First-principles data

formula, symmetry, functional, remark, result
C10H6As4O4, No. 69, rVV10, -, DOS within ~0.4 eV of EF 0.069 states/eV per atom
Zr3TaC, No. 221, HISS, -, DOS within ~0.4 eV of EF 0.807 states/eV per atom
NbVCrAl, Ama2, DFT (PBEsol), "doubtful: the average over energy may be far from the value at the Fermi level itself, and can even change the other way", DOS within ~0.4 eV of EF 1.167 states/eV per atom
BaSrPdO2Se, I4/mmm, HSE06 hybrid DFT, -, DOS within ~0.4 eV of EF 0.185 states/eV per atom; shear modulus (VRH average) 36.58 GPa; VRH Young's modulus 94.11 GPa; elastic tensor component C11 169.5 GPa; elastic tensor component C12 78.34 GPa; elastic tensor component C13 25.36 GPa